## barium rhodium antimonide (BaRh2Sb2) (I4/mmm, no. 139)
r²SCAN+rVV10 results
unit cell volume (10 atoms): 244.9 Å³
volume per atom: 24.49 Å³

## intermetallic Ba2Pr2Bi3 (R-3m, no. 166)
r²SCAN+rVV10 results
cell volume (hexagonal axes): 905.9 Å³
number of atoms in the cell: 21

## strontium zinc silicide (Sr2ZnSi) (R3m, no. 160)
r2SCAN results
unit cell volume (hexagonal axes, 12 atoms): 390.8 Å³

## rubidium copper scandium nitride (RbCuScN2) (P-4m2, no. 115)
PBE results
unit cell volume: 94.93 Å³
number of formula units Z: 1

## COZr2 (P4/mmm, no. 123)
MACE-MPA-0 (machine-learned potential) results
conventional cell volume (Z = 1): 50.29 Å³
volume per atom: 12.57 Å³

## C17H13NO3 (P-1)
r²SCAN+rVV10 results
unit cell volume (Z = 2): 637.8 Å³

## silver zinc fluoride (Ag2ZnF4) (I4/mmm, no. 139)
SG4 results
unit cell volume (Z = 2): 194.3 Å³

## Y3SnGe3 (Cmcm)
r2SCAN results
unit cell volume (28 atoms): 647.7 Å³
volume per atom: 23.13 Å³

## Br6Cs2LiSb (Fm-3m, no. 225)
r²SCAN+rVV10 results
volume of the conventional unit cell (40 atoms): 1325 Å³
volume per atom: 33.13 Å³

## Ni8Ge3Si (Pmm2)
r2SCAN results
conventional cell volume (12 atoms): 135.7 Å³
volume per atom: 11.30 Å³

## sodium metaphosphate (P-1, no. 2)
r2SCAN results
volume of the unit cell: 377.4 Å³
number of atoms in the cell: 30

## magnesium technetium phosphide (MgTcP) (P4/nmm, no. 129)
r2SCAN results
unit-cell volume: 96.78 Å³
number of atoms in the cell: 6
volume per atom: 16.13 Å³

## calcium tin niobium oxide (Ca7Sn16NbO32) (Cm, no. 8)
r2SCAN results
volume of the unit cell: 1706 Å³
number of formula units Z: 2

## KPa2ScP4 (R-3m)
r2SCAN results
volume of the unit cell (hexagonal axes): 572.9 Å³
number of formula units Z: 3

## Ga4SiO8 (C2/m)
MACE-MPA-0 (machine-learned potential) results
cell volume (26 atoms): 282.3 Å³

## magnesium rhodium silicide (MgRhSi) (Pnma, no. 62)
r²SCAN+rVV10 results
cell volume (Z = 4): 182.5 Å³

## InGaPSb (R3m)
PBEsol results
volume of the conventional unit cell (hexagonal axes, 12 atoms): 322.7 Å³

## intermetallic BaSn2 (P6/mmm, no. 191)
PBEsol results
unit cell volume (Z = 1): 102.6 Å³

## intermetallic HfZrTiIn (Pmmm, no. 47)
BEEF-vdW results
volume of the conventional unit cell: 83.53 Å³
number of formula units Z: 1

## intermetallic Ti8FeCo3In4 (P1, no. 1)
PBEsol results
unit cell volume (16 atoms): 260.6 Å³
volume per atom: 16.29 Å³

## magnesium tin zinc oxide (MgSnZn2O4) (Cm, no. 8)
PBEsol results
unit cell volume: 206.5 Å³
number of atoms in the cell: 16

## Cu2ZnGeSe3Te (Cm)
PET-OMat-S (machine-learned potential) results
cell volume V (Z = 2): 381.3 Å³
volume per atom: 23.83 Å³

## Hf2S5SeSn (Cm, no. 8)
PET-MAD-S 1.6+D3(BJ) (machine-learned potential) results
unit cell volume (18 atoms): 416.0 Å³

## enargite-type copper selenophosphate
PET-OMat-S (machine-learned potential) results
volume of the unit cell (16 atoms): 336.0 Å³

## Ru2NiAl3 (Pmmm)
PBE results
unit-cell volume (12 atoms): 157.1 Å³

## lutetium bismuth oxide (Lu2BiO2) (I4/mmm, no. 139)
PBEsol results
conventional cell volume: 186.6 Å³
number of formula units Z: 2

## aluminum indium gallium nitride (AlIn2Ga2N5) (Immm, no. 71)
r2SCAN results
cell volume V: 212.3 Å³
number of formula units Z: 2
volume per atom: 10.61 Å³

## Ni4GaGe3 (Pmc21)
PBE results
volume of the conventional unit cell: 218.4 Å³
number of atoms in the cell: 16

## YC2 (C2/m)
r2SCAN results
unit cell volume (12 atoms): 157.7 Å³

## intermetallic ZrRuGa (P-62m, no. 189)
PBEsol results
cell volume: 145.1 Å³
number of formula units Z: 3

## In4PN3 (P-43m)
GFN1-xTB (tight binding) results
volume of the conventional unit cell (8 atoms): 157.1 Å³
volume per atom: 19.64 Å³

## tin germanide (SnGe) (P-3m1, no. 164)
PBEsol results
cell volume: 114.4 Å³
number of formula units Z: 2